Calculated properties

[HSE06] HfWSi2C4 [P3m1, no. 156]: unit cell volume (Z = 1) = 97.77 Å³, volume per atom = 12.22 Å³
[AM05] GaB2NSb2 [P3m1, no. 156]: cell volume V = 98.09 Å³, number of formula units Z = 1
[GGA-PBE] Heusler Co2HfSn [Fm-3m]: volume of the conventional unit cell (Z = 4) = 245.3 Å³, volume per atom = 15.33 Å³
[r²SCAN+U+rVV10] Mn4NCl5 [C2/m, no. 12]: unit cell volume (Z = 2) = 376.8 Å³